Computed values

According to r²SCAN, In4AuNiSr2 (Amm2) has a main component Vzz of the EFG tensor at Ni of -2.07 ×10²¹ V/m², a η of the EFG at Ni of 0.56, an abs(CQ) for Ni of 8.11 MHz and a highest pure quadrupole resonance frequency of nickel of 4.26 MHz.